Computed values

[DFT-r2SCAN] ordered Ba5Sb0.5P3.5 [C2]: directional harmonic mean hole mass ⟨1/mh*⟩⁻¹ = 0.706 m_e, frequency of the highest optical mode at Γ in the computed cell = 362.5 cm⁻¹, mixing energy relative to Ba5P4 and Ba5Sb4 in the Cmce structure = 18.43 meV per atom